First-principles data

Pnma LaGaO₃(110)/R-3 NaBiO₃(0001); r2SCAN+rVV10; interfacial work of separation 0.845 J m⁻²; minimum distance across the interface d_min 2.23 angstrom; interfacial dipole shift 1.38 eV
R-3m Ba3V2O8(01-12) on P42/mnm SnO2(100); r2SCAN+rVV10; interfacial work of separation 1.02 J m⁻²; minimum distance across the interface d_min 2.02 angstrom; interfacial dipole shift -1.51 eV
I4/mmm Ca₄P₂O(110)/F-43m TiCoSb(110); r2SCAN+rVV10; interfacial work of separation 1.24 J m⁻²; minimum distance across the interface d_min 2.42 angstrom; interfacial dipole shift -2.59 eV
Pbam Bi2Al4O9(010) on Pnma Sb2Se3(100); r2SCAN+rVV10; interfacial work of separation 0.19 J m⁻²; minimum distance across the interface d_min 3.02 angstrom; interfacial dipole shift -0.29 eV
I4/mcm Mo2B(211) on P63/m LaBr3(10-11); r2SCAN+rVV10 (remark: this method failed a lab check: work of separation); interfacial work of separation 1.04 J m⁻²
Pm-3m NiAl(110)/Pnnm CuSe₂(001), fit 3; r2SCAN+rVV10; interfacial work of separation 1.84 J m⁻²; minimum distance across the interface d_min 2.33 angstrom; work function of NiAl minus that of CuSe₂ -0.335 eV
P6₃/mmc Ti₂AlN(0001)/Fm-3m NbN(100); r2SCAN+rVV10; interfacial work of separation 3.60 J m⁻²; minimum distance across the interface d_min 2.08 angstrom; work function of Ti₂AlN minus that of NbN 1.67 eV
Pm-3m CoAl(100)/Fm-3m Cu(100); r2SCAN+rVV10; interfacial work of separation 3.88 J m⁻²; minimum distance across the interface d_min 2.27 angstrom; work function of CoAl minus that of Cu -0.322 eV